| Formula | Space group | Method | Film's extinction coefficient k at 248 nm | Film's refractive index n at 248 nm |
|---|---|---|---|---|
| SrPbTi2S6 | P21/m | r2SCAN with the gap of HSE06, with independent particles | 1.90 | 2.74 |